Simulation summary

- L12 Pt3Ag: SG4 minimum optical phonon frequency ω_min at the Γ point (imaginary modes negative) 127.4 cm⁻¹
- Y2Rh7P4 (Pmn21): r²SCAN resistivity–mean free path product along the worst axis 87.8 ×10⁻¹⁶ Ω m²
- ScRu3C (Pm-3m): r²SCAN electric field gradient V_zz at Sc 0.00 ×10²¹ V/m², electric field gradient V_zz at Ru -7.55 ×10²¹ V/m², (V_xx − V_yy)/V_zz at the Ru site 0.00, Ru NQCC (absolute value) 84.0 MHz, maximum ruthenium nuclear quadrupole resonance (NQR) frequency 25.2 MHz, electric field gradient V_zz at C 0.00 ×10²¹ V/m²
- LiNb7O12 (P2_1/c, monoclinic): r²SCAN formation energy from the elements -2.59 eV per atom
- YbMgNiH4 (P213): r2SCAN shifted to the HSE06 gap with spin–orbit coupling long-wavelength limit of the optical refractive index n_∞ 2.85, high-frequency relative permittivity 8.10, refractive index at 589 nm 4.24, threshold energy for direct absorption of 1 per micrometer 2.13 eV, theoretical energy difference ΔE (absorption onset minus band gap) 0.17 eV, threshold energy for direct absorption of 10 per micrometer 2.14 eV
- La2H4S (R-3m, rhombohedral), at 600 K: r²SCAN median free path ℓ of the phonons that carry heat 17 nm, median speed of heat-carrying phonons 2.8 km/s, median τ_ph (heat carriers) 6.0 ps
- Ca4Al6WO16 (I-4, tetragonal): r²SCAN high-frequency relative permittivity 2.63, refractive index 1.62, birefringence Δn 0.002, below-bandgap Fresnel reflectance 0.056, electronic dipole polarizability 34.0 Å³ per formula unit, wavenumber of the highest-lying longitudinal polar phonon 976 cm⁻¹
- Cs2ReF6 (P-3m1, trigonal), -1.5% biaxial strain in the (0001) plane: CHGNet 0.3.0 (machine-learned potential) elastic strain energy 0.906 meV atom⁻¹, ⟨σ_∥⟩ (tension positive) -0.501 GPa
- Mg2CuAg (P4/mmm): r²SCAN imaginary dielectric function ε_2 (interband only) at 0.5 eV 12, imaginary dielectric function ε_2 (interband only) at 0.75 eV 21, imaginary dielectric function ε_2 (interband only) at 1 eV 11, imaginary dielectric function ε_2 (interband only) at 1.25 eV 10, imaginary dielectric function ε_2 (interband only) at 1.5 eV 13, imaginary dielectric function ε_2 (interband only) at 2 eV 20
- Ti3C2N (Immm), neutral N vacancy, N-rich: r²SCAN ΔE_f without atomic relaxation 3.56 eV, ΔM_tot 0.0 μB
- monazite-type CaSeO4 (P21/c): r²SCAN wavenumber of the highest-lying longitudinal polar phonon 953 cm⁻¹
- Co5CuAl4 (P4/mmm, tetragonal), at 2.5 GPa: CHGNet 0.3.0 (machine-learned potential) V/N 11.4 Å3/atom